Calculated properties

[BLYP] CrFe3 (R-3m) (remark: doubtful; another spin order may be lower): magnetic moment = 5.87 μB per formula unit
[hybrid DFT (HSE06)] CoFe (Pnma) (remark: another spin order may be lower): magnetic moment = 5.0 μB per formula unit
[DFT (r2SCAN)] K2NiF4-type NiLa2O4: magnetic moment = 0.00 μB per formula unit
[DFT (r2SCAN)] Sr3Al3Ge2SbO14 (P321): magnetic moment = 0.00 μB per formula unit
[DFT (r2SCAN)] Zn2PdCo2 (P41212): magnetic moment = 3.4 μB per formula unit
[DFT (r2SCAN)] Ru2GdSi (Cmcm) (remark: the magnetic order is undecided): magnetic moment = 0.00 μB per formula unit
[PW91] Ga3PbCo3Mn (R3) (remark: another spin order may be lower): magnetic moment = 5.01 μB per formula unit
[DFT (r2SCAN)] YHfBe2Si2 (P-3m1): magnetic moment = 0.00 μB per formula unit
[DFT (r2SCAN)] TaZrN (P3m1): magnetic moment = 0.00 μB per formula unit
[PBE0] OsMg2TlO6 (C2): magnetic moment = 0.00 μB per formula unit
[DFT (r2SCAN)] Ir4OsFe (P4/mmm): magnetic moment = 0.00 μB per formula unit
[DFT (r2SCAN)] AuBaAs (P63/mmc): magnetic moment = 0.00 μB per formula unit
[r2SCAN+rVV10] Al3CO2 (P3): magnetic moment = 0.00 μB per formula unit
[DFT (r2SCAN)] PtGdCdGe2 (I-4m2) (remark: another spin order may be lower): magnetic moment = 7.05 μB per formula unit
[DFT (r2SCAN)] cubic Cu5Lu: magnetic moment = 0.00 μB per formula unit
[DFT (r2SCAN)] LiPdH3 (Pm-3m): magnetic moment = 0.00 μB per formula unit
[DFT (r2SCAN)] RuCe2N4 (I4/mmm): magnetic moment = 0.00 μB per formula unit
[DFT (PBE)] VSn2Se3Te3 (P3m1) (remark: another spin order may be lower): magnetic moment = 1.36 μB per formula unit
[DFT (r2SCAN)] Zr13Hf25Bi2Ge12O104 (I-4): magnetic moment = 0.00 μB per formula unit
[r2SCAN+rVV10] pašavaite (Pb2Pd3Te2): magnetic moment = 0.00 μB per formula unit
[DFT (r2SCAN)] Rh4FeSi2 (Pnma): magnetic moment = 3.90 μB per formula unit
[r2SCANh] TcWNb10Bi4O36 (P-1) (remark: the magnetic order is undecided): magnetic moment = 3.00 μB per formula unit
[DFT (r2SCAN)] BaMg2Cu2 (I4/mmm): magnetic moment = 0.00 μB per formula unit
[DFT (r2SCAN)] Au2YO4 (C2/c): magnetic moment = 0.00 μB per formula unit